First-principles data

r2SCAN+rVV10 run on RbYMnSe₃ (Cmcm) finished: volume of the unit cell (24 atoms) = 685.2 Å³, volume per atom = 28.55 Å³
r2SCAN run on Sr₁₂Ag₂TlIn (Cmmm) finished: volume of the unit cell = 1395 Å³, number of atoms in the cell = 32, volume per atom = 43.59 Å³
r2SCAN run on Hf₃Cu₄Si₂ (P-62m) finished: unit cell volume = 134.5 Å³, number of atoms in the cell = 9
PBEsol0 run on LaCuO₂ (Pmma) finished: cell volume (8 atoms) = 125.4 Å³, volume per atom = 15.67 Å³
PBE+U run on LiPVO₄ (Cmcm) finished: unit-cell volume = 294.8 Å³, number of formula units Z = 4
r2SCAN run on Sr₂GeO₄ (strontium orthogermanate) (Ama2) finished: cell volume V = 434.3 Å³, number of formula units Z = 4
r2SCAN run on Ba₂GeSi₃ (Pnma) finished: volume of the unit cell = 713.5 Å³, number of formula units Z = 4
r2SCAN run on AlSb₂O₆ (P321) finished: cell volume (27 atoms) = 299.7 Å³, volume per atom = 11.10 Å³
SCAN run on hcp magnesium finished: conventional cell volume (2 atoms) = 44.95 Å³, volume per atom = 22.47 Å³
r2SCAN+rVV10 run on BaAu₂Sn₂ (P4/nmm) finished: volume of the conventional unit cell (10 atoms) = 258.2 Å³
r2SCAN run on KAgPbF₆ (R3) finished: conventional cell volume (hexagonal axes) = 502.7 Å³, number of atoms in the cell = 27, volume per atom = 18.62 Å³
r2SCAN run on WO₃ (tungsten trioxide) (Cmcm) finished: unit-cell volume = 207.2 Å³, number of formula units Z = 4